According to r2SCAN+rVV10, trigonal CsBaYCl₆ (P3̄1c, No. 163) has a m_n* parallel to the (001) plane of 4.4 m₀ and an electron effective mass along c of 30 m₀.
At the DFT (r2SCAN) level, monoclinic MgPd₈Te₂ (C2/m, No. 12) shows a mean atomic volume of 16.9 Å³ per atom.
According to DFT (r2SCAN), monoclinic BaCuCrSe₃ (P2₁/m, No. 11) has a Cu–Se nearest-neighbor distance of 2.45 Å, a Cr–Se nearest-neighbor distance of 2.54 Å and a Ba–Se nearest-neighbor distance of 3.27 Å.
According to DFT (r2SCAN), trigonal CdO (P3m1, No. 156) has an electron band mass of 0.06 m₀. In experiments on CdO (Fm-3m), the electron mass is 0.2 m_e (300 K).
At the WC level, cubic YAgCuIn(110) (F4̄3m, No. 216) (slab thickness = 7.1 Å) shows a near-Fermi-level density of states (DOS, window half-width ≈ 0.2 eV) of 0.692 states/eV per atom.
At the DFT (r2SCAN) level, shandite Co₃Sn₂S₂(011̄2) (outermost layer S, subsurface 2 Co) shows a WF of 5.16 eV.
According to r2SCAN+rVV10, amorphous Si₀.₅₈Y₀.₃₇Al₀.₀₅O₁.₄₁₅N₀.₂₅ (remark: a learned potential made the glass; this method failed its lab check; its conductivities tend to be low) has an Allen-Feldman thermal conductivity at 100 K of 0.403 W m-1 K-1, an Allen-Feldman thermal conductivity at 150 K of 0.552 W m-1 K-1, an Allen-Feldman thermal conductivity at 200 K of 0.654 W m-1 K-1, an Allen-Feldman thermal conductivity at 250 K of 0.727 W m-1 K-1, an Allen-Feldman thermal conductivity at 400 K of 0.853 W m-1 K-1 and an Allen-Feldman thermal conductivity at 500 K of 0.897 W m-1 K-1.
At the r2SCAN+rVV10 level, monoclinic La₈Sn₃Bi₃ (C2, No. 5) shows a magnetic moment per atom of 0.18 μB per atom.
According to Ziman's formula (on r2SCAN's electron-phonon coupling, with PBEsol's spin-orbit correction), orthorhombic CuSbSe (Pmn2₁, No. 31) has a r2SCAN phonon-limited temperature coefficient of resistivity α at room temperature with any correction for spin-orbit coupling of 0.343 % per K.
According to HSE06+D3, trigonal SiP₂O₆F₂ (P3̄, No. 147) (+0.75% (0001) biaxial strain) (remark: doubtful) has an orientationally averaged effective hole mass (harmonic average) of 2.530 m₀.
According to r2SCAN+rVV10, orthorhombic Cs₃LuAs₂ (Ibam, No. 72) has a formation energy per atom of -0.88 eV atom⁻¹.
At the r2SCAN+rVV10 level, monoclinic BaSr₂CdBr₈ (P2/m, No. 10) shows a mean atomic volume of 36.0 Å³ per atom.
According to r2SCAN+rVV10, triclinic C₇H₉FN₂O₂ (P1̄, No. 2) has a fluorine electric field gradient (V_zz) of 28.3 ×10²¹ V/m² and a η of the EFG at F of 0.11.
According to r2SCAN+U, monoclinic Cu₂(HF)₂(HF₂)F₂ (C2/c, No. 15) has an E_above_hull of 66 meV per atom and a crystal density of 3.18 g/cm3.
At the HSE06+BSE level, monoclinic Ca₃AlGa₂Si₂NbO₁₄ (C2, No. 5) shows an E_b (lowest direct exciton) of 1.417 eV, a lowest bright exciton energy of 4.072 eV and a RI at 589 nm (incl. excitons) of 1.913.
According to PBEsol+D4, trigonal RbNaTeI₆ (P312, No. 149) has an electron band mass of 0.85 m₀.
According to DFT (r2SCAN), Y3MgPd4 (P4/mmm) has a bulk modulus of 94 GPa.
At the HSE06+D3 level, a 2D form of triclinic GaS₂ (P1̄, No. 2) (1 layer thick) shows a cleavage energy of 0.19 J/m².
At the DFT (r2SCAN) level, tetragonal Nb₂W (I4/mmm, No. 139) shows an elastic stiffness constant C11 of 321 GPa, an elastic stiffness constant C12 of 169 GPa, an elastic stiffness constant C13 of 154 GPa, an elastic stiffness constant C33 of 306 GPa, an elastic stiffness constant C44 of 30.0 GPa and an elastic stiffness constant C66 of 26.6 GPa.
At the DFT (r2SCAN) level, monoclinic ZnNbO₃F (C2/m, No. 12) (at a temperature of 600 K) shows a cubic anharmonic force as a percentage of the harmonic force at classical thermal displacements of 21, a percentage share of four-phonon interactions in the scattering of heat-conducting phonons of 17 and a percentage of lattice thermal conductivity from wave-like tunnelling of 24.
At the HSE03 level, cubic Mn₄Rh₄BiSb₃ (P4̄3m, No. 215) shows a calculated VBM–CBM gap of 0.00 eV.
According to r2SCAN+D3(BJ)-ATM, orthorhombic ZrPdGe(001) (Pnma, No. 62) (slab thickness = 15.4 Å) has a surface formation energy of 2.47 J/m².
At the DFT (r2SCAN) level, Ti2MnGa (P4/mmm) (remark: metallic, and in good metals electrons carry most of the heat) shows a Pugh ratio (K/G) of 2.41, a compressional wave velocity of 5.23 km/s, a v_t of 2.70 km/s, a mean sound velocity v_m of 3.03 km/s, a T_D of 360 K and a minimum lattice contribution to the thermal conductivity of 0.95 W m-1 K-1.
According to r2SCAN + spin-orbit coupling, holes in MgHg3Se4 (P-43m) (remark: The undoped crystal's own electrons and holes change the coefficient by 10 μV/K or more up to 10¹⁸ per cm³ at 300 K, up to 10¹⁹ at 600 K and up to 10²⁰ at 900 K, and the second set's often at heavier doping and lower temperature too. Those values, of which some even have their sign reversed, hang on the gap, and on giving electrons and holes the same relaxation time. r2SCAN usually makes a gap too narrow. HSE06 gives these bands a gap of 0.65 eV) has a maximum PF/τ at room temperature with a Seebeck coefficient of at least 100 μV/K in magnitude of 7.5 ×10¹⁰ W/(m K² s).